CaCrF5 (space group C2/c) by HSE06 -> calculated smallest direct gap 5.18 eV
monoclinic AcWO$_{4}$Br (space group C2/m, #12) by HSE06 -> calculated smallest direct gap 4.33 eV, calculated E$_{gap}$ with SO coupling 4.00 eV, calculated smallest same-k valence-to-conduction gap with SOC 4.26 eV
CuCoV4O12 (space group P1) by HSE06 -> calculated smallest direct gap 2.71 eV
orthorhombic EuBiW$_{2}$O$_{9}$ (space group Pnma, #62) by HSE06 -> calculated smallest direct gap 2.77 eV
rhombohedral Cs$_{2}$Cu$_{3}$HfF$_{12}$ (space group R-3m, #166) by HSE06 -> calculated smallest direct gap 4.72 eV, calculated E$_{gap}$ with SO coupling 4.71 eV
triclinic C$_{6}$H$_{16}$Br$_{6}$N$_{4}$O$_{4}$Re (space group P-1, #2) by HSE06 -> calculated smallest direct gap 3.32 eV
orthorhombic NaP (space group P2$_{1}$2$_{1}$2$_{1}$, #19) by HSE06 -> calculated smallest direct gap 1.61 eV
triclinic Tb$_{2}$Cu(SO$_{4}$)$_{2}$(TeO$_{3}$)$_{2}$ (space group P-1, #2) by r2SCAN+U (remark: 4f levels left out) -> calculated smallest direct gap 2.72 eV, calculated E$_{gap}$ with SO coupling 2.69 eV
orthorhombic (H$_{3}$O)$_{2}$H$_{2}$P$_{2}$O$_{6}$ (space group Pccn, #56) by HSE06 -> calculated smallest direct gap 7.69 eV, calculated E$_{gap}$ with SO coupling 7.45 eV
orthorhombic CsCmNb$_{2}$O$_{7}$ (space group Pmc2$_{1}$, #26) by HSE06 -> calculated smallest direct gap 3.67 eV, calculated E$_{gap}$ with SO coupling 3.20 eV
orthorhombic Rb$_{2}$VBr$_{6}$ (space group Immm, #71) by HSE06 -> calculated smallest direct gap 1.51 eV
tetragonal InPO$_{4}$ (space group I-4, #82) by HSE06 -> calculated smallest direct gap 5.69 eV, calculated E$_{gap}$ with SO coupling 5.30 eV; vs measured: InPO4 (Cmcm): band gap = 3.8 eV
N3S3Cl3 (space group P21/m) by HSE06+D3 -> calculated smallest direct gap 3.66 eV, density 2.21 g/cm3, energy above the lowest-energy combination of other phases 415 meV atom⁻¹; vs measured: N3S3Cl3 (phase not stated): density = 2.09 g/cm³
triclinic C$_{14}$H$_{14}$N$_{2}$O$_{4}$Zn (space group P-1, #2) by HSE06 -> calculated smallest direct gap 3.80 eV, calculated E$_{gap}$ with SO coupling 3.75 eV
monoclinic Na$_{2}$PaS$_{3}$ (space group C2/m, #12) by HSE06 -> calculated smallest direct gap 2.23 eV
AgCdVO4 (space group Pnma) by HSE06 -> calculated smallest direct gap 3.63 eV, calculated E$_{gap}$ with SO coupling 3.50 eV
Ba5PuN4F2 (space group Amm2) by r²SCAN -> calculated smallest direct gap 1.11 eV
orthorhombic RbSF$_{5}$ (space group Pnma, #62) by HSE06 -> calculated smallest direct gap 6.56 eV, calculated E$_{gap}$ with SO coupling 6.56 eV
C19H16ClNO2 (space group P-1) by HSE06 -> calculated smallest direct gap 3.78 eV, calculated E$_{gap}$ with SO coupling 3.74 eV
KIn4Br5 (space group I4/m) by HSE06 -> calculated smallest direct gap 2.21 eV, calculated E$_{gap}$ with SO coupling 2.18 eV
cubic Zn$_{4}$Se$_{3}$S (space group P-43m, #215) by HSE06 -> calculated smallest direct gap 2.59 eV, calculated E$_{gap}$ with SO coupling 2.49 eV
orthorhombic KFeO$_{2}$ (space group Pna2$_{1}$, #33) by r2SCAN+U -> calculated smallest direct gap 3.65 eV
SrBiO3 (space group C2/m) by HSE06 -> calculated smallest direct gap 1.92 eV
TlZnVF6 (space group Imma) by HSE06 -> calculated smallest direct gap 3.70 eV, calculated E$_{gap}$ with SO coupling 3.67 eV